First-principles data

* orthorhombic FeNiPt2 in Cmmm: DFT-r2SCAN magnetisation μ_0M 1.08 T, spin polarization at the Fermi level -63 %
* hexagonal TaMoSe4 in P-6m2: r2SCAN+rVV10 size of the spin moment per tantalum atom with spin-orbit interaction included 0.30 Bohr magnetons, net μ_spin (SOC) 0.62 μB per formula unit
* tetragonal Pd5HgP in P4/mmm, neutral Hg-site vacancy, 28-atom cell: r2SCAN+SOC electronic density of states near the Fermi level (within about 0.4 eV) 0.480 states/eV per atom
* rhombohedral Sr2CuO2Cl in R-3m: DFT-r2SCAN maximum phonon wavenumber 694 cm⁻¹, frequency of the highest longitudinal optical (LO) mode at the Γ point 694 cm⁻¹, centroid of the phonon DOS 229 cm⁻¹, Debye temperature θ_D from the average phonon frequency 440 K, maximum phonon gap 158 cm⁻¹, zero-point energy (ZPE) 42.7 meV/atom
* orthorhombic Ca3Te2Se in Immm, at 300 K: r2SCAN+rVV10 a-axis lattice thermal conductivity 6.5 W/m-K, κ_lat (b axis) 8.2 W/m-K, phonon thermal conductivity parallel to c 6.3 W/m-K
* rhombohedral TlNi2SbO6 in R3: r2SCAN+U DOS effective mass m_d* of the conduction band 0.26 mₑ, conduction-band effective DOS at 300 K 3.3e+18 cm⁻³, E(next same-spin CB) − E(lowest CB) 3.08 eV, spin splitting between the conduction band edges 0.00 eV, hole eff. mass 7.2 mₑ, valence band DOS mass 13 mₑ
* monoclinic Na3BiCr2S6 in C2/m: DFT-HSE06 theoretical lowest direct bandgap 1.94 eV, theoretical band-gap energy (incl. SOC) 1.80 eV
* zinc aluminate spinel in Fd-3m, Mn incorporated on the Zn sublattice: DFT-HSE06 photoluminescence linewidth at 300 K for recombination of a conduction-band electron with the defect in charge state +1 0.86 eV
* trigonal Mn3FeSe4F4 in P3m1: DFT-HSE06 theoretical band gap 0.00 eV
* monoclinic FeNi2Te4 in C2/m: DFT-r2SCAN lowest zone-center optical phonon frequency (negative if imaginary) 60.08 cm⁻¹
* monoclinic Ba2MgSi2O7 (dibarium magnesium disilicate) in C2/c, Mg-site vacancy: r2SCAN with HSE06 band edges ε(+/2+) − E_v 1.11 eV, E_c − ε(+/2+) 5.14 eV, ε(2-/-) − E_v 2.60 eV, E_c − ε(2-/-) 3.65 eV
* tetragonal Mg4In4Sn in I4/mmm: DFT-r2SCAN In quadrupolar coupling magnitude 72.2 MHz, highest zero-field quadrupole resonance frequency of the In nuclei 11.9 MHz, Sn-site V_zz -11.0 ×10²¹ V/m², η_Q(Sn) 0.00